* calcite (calcium carbonate): LAK unit cell volume (hexagonal axes, 30 atoms) 368.0 Å³
* α-quartz silica (No. 154): Vashishta (force field) unit cell volume (9 atoms) 113.2 Å³
* Ag4Pb2S2Te3Se (No. 1): HSE06 unit cell volume 366.3 Å³, number of formula units Z 1
* Ba4Zr4O11 (No. 38): HSE06 (remark: doubtful) unit cell volume 589.9 Å³, number of formula units Z 2
* ThTc2 (No. 194): PBE unit cell volume 233.8 Å³, number of atoms in the cell 12
* NiMnAl2O6 (No. 146): r2SCAN+U unit cell volume (hexagonal axes, Z = 3) 268.8 Å³
* Cs2CrO3 (No. 63): r2SCAN unit cell volume (24 atoms) 536.4 Å³
* Y3Cu3SeS5 (No. 157): HSE06 unit cell volume 252.8 Å³, number of formula units Z 1
* LiNbOsGe (No. 216): r2SCAN unit cell volume (Z = 4) 229.0 Å³
* CaIn2Se4 (R-3m): HSE06 unit cell volume (hexagonal axes, Z = 3) 645.5 Å³, volume per atom 30.74 Å³
* InAl3PSb3 (R3m): B3PW91 unit cell volume (hexagonal axes) 684.6 Å³, number of formula units Z 3
* Nb7Au (P4/mmm): PET-OMAD-S (machine-learned potential) unit cell volume 139.3 Å³, number of atoms in the cell 8